At the r2SCAN+rVV10 level, Ba4ZrN4 (No. 2) shows a total spin moment per formula unit of 0.00 μB.